DFT results

1. InGaO3 (R-3, #148): r2SCAN pressure shift rate of the highest-frequency vibrational mode 5.0 cm-1/GPa, γi of the highest-frequency mode 1.53, lowest mode Grüneisen parameter γi, excluding modes below 50 cm-1 0.67, K 200 GPa
2. ordered Hf0.5Zr0.5TiAs (Cmcm, #63): r2SCAN elastic Debye temperature θD 393.0 K